DFT results

## S$_{6}$Si$_{3}$Sn (R3, No. 146)
DFT-LDA results
remark: doubtful: it includes the strain energy of another functional's geometry
energy of mixing from Si2S3 and Sn2S3 in the R-3 structure: -73.30 meV/atom